Computed values

GdO(OH) (space group Pmn21, #31)
functional: r²SCAN+rVV10
atomic volume: 11.3 Å³ per atom

SrSnSiS4 (space group Ama2, #40)
functional: r²SCAN+rVV10
atomic volume: 24.1 Å³ per atom

Ti2MnSi2 (space group Immm)
functional: r²SCAN
density: 4.74 g/cm³
energy relative to the most stable decomposition products: 53 meV atom⁻¹
E_coh per atom: 5.05 eV per atom
density of states at the Fermi energy: 0.29 per eV per atom

rock-salt CeN
functional: r²SCAN, for its lowest face
specific surface energy: 0.90 J m-2
Φ: 1.47 eV

Ba2UO2Br2F4 (space group I4/mmm, #139), gap: HSE06, wavelength: 318, thickness: 500
functional: r²SCAN
calculated Kane energy at the minimum direct band gap: 0.00 eV

Au2Sb3 (space group R-3m, #166)
functional: r²SCAN+rVV10
atomic volume: 23.9 Å³ per atom

ScHf3BN3 (space group Pm-3m)
functional: linear response in PBEsol
electron-phonon coupling strength: 0.25

FeRhSi (space group Pnma, #62)
functional: r²SCAN
density: 8.04 g/cm³
E_coh per atom: 5.42 eV per atom
density of states at the Fermi energy: 0.46 per eV per atom